When antiperovskite Ca3NSb is calculated with PET-OMAD-S+D3(BJ) (machine-learned potential), the unit cell volume is 105.8 Å³, the number of atoms in the cell is 5 and the volume per atom is 21.16 Å³.

We ran r²SCAN on Y2IrNiZn (Imm2) and found that its unit cell volume is 192.0 Å³, its number of atoms in the cell is 10 and its volume per atom is 19.20 Å³.

We ran DFT-LDA on ScAgAlSn (Pmmm) and found that its unit-cell volume is 73.39 Å³, its number of atoms in the cell is 4 and its volume per atom is 18.35 Å³.

When AlInSi2S6 (P312) is calculated with HSE06+D3, the conventional cell volume is 210.4 Å³ and the number of atoms in the cell is 10.

When BiFeVO5 (P-1) is calculated with PBE+U, the unit cell volume (Z = 2) is 234.4 Å³.

We ran r²SCAN on MgCdRh2N2 (P4/mmm) and found that its cell volume V is 81.51 Å³, its number of atoms in the cell is 6 and its volume per atom is 13.58 Å³.

We ran BEEF-vdW on PtNi2Si3 (P4/mmm) and found that its unit-cell volume (6 atoms) is 75.18 Å³.

We ran r2SCAN-L on Hf2InN (R-3m) and found that its volume of the unit cell (hexagonal axes, Z = 3) is 201.5 Å³ and its volume per atom is 16.79 Å³.

We ran r²SCAN on Ca5Pt3 (I4/mcm) and found that its unit cell volume is 807.4 Å³ and its number of atoms in the cell is 32.

When AuSnTeSe (R3m) is calculated with PET-OMat-S (machine-learned potential), the cell volume V (hexagonal axes) is 308.0 Å³ and the number of formula units Z is 3.

When zircon LuVO4 is calculated with r²SCAN, the unit cell volume is 305.9 Å³ and the number of atoms in the cell is 24.

When B4P3Sb (Amm2) is calculated with revTPSS, the cell volume is 210.0 Å³ and the number of atoms in the cell is 16.

When MgCdCl2 (C2/m) is calculated with vdW-DF-C09, the unit cell volume is 186.4 Å³ and the number of formula units Z is 2.

We ran GGA-PBE on Mg2Sn2As3 (R3m) and found that its unit-cell volume (hexagonal axes) is 503.8 Å³, its number of atoms in the cell is 21 and its volume per atom is 23.99 Å³.

When Mn2SbP2 (P63/mmc) is calculated with rev-vdW-DF2, the conventional cell volume (10 atoms) is 155.7 Å³ and the volume per atom is 15.57 Å³.

We ran PBE+D3(BJ) on BiSbSeTe2 (R3m) and found that its unit cell volume (hexagonal axes) is 456.8 Å³ and its number of atoms in the cell is 15.

We ran GGA-PBEsol on Na6CSe (R-3m) and found that its volume of the conventional unit cell (hexagonal axes) is 643.5 Å³ and its number of formula units Z is 3.

We ran MACE-MPA-0+D3(BJ) (machine-learned potential) on CdGa2GeO6 (C2/c) and found that its volume of the unit cell is 521.7 Å³ and its number of atoms in the cell is 40.

When AuAg3In2 (Pm) is calculated with HSE, the volume of the unit cell is 115.9 Å³ and the number of formula units Z is 1.

When AuVMoO6 (P21/m) is calculated with r2SCAN+U, the unit cell volume (Z = 2) is 268.6 Å³.

When CsKH6HfO6 (R3) is calculated with GGA-PBEsol (remark: doubtful: it relaxed to a cell whose proportions differ from the given one's by over 8%), the volume of the conventional unit cell (hexagonal axes) is 513.8 Å³ and the number of formula units Z is 3.

When Ni3S (Cmcm) is calculated with HSE (remark: doubtful: it relaxed to a cell whose proportions differ from the given one's by over 8%), the unit cell volume (16 atoms) is 186.7 Å³.

When NiSi2 (Fm-3m) is calculated with r²SCAN, the cell volume V is 156.1 Å³, the number of formula units Z is 4 and the volume per atom is 13.01 Å³.

We ran PET-OMAD-S (machine-learned potential) on B-V2O5 and found that its unit-cell volume is 283.0 Å³, its number of atoms in the cell is 28 and its volume per atom is 10.11 Å³.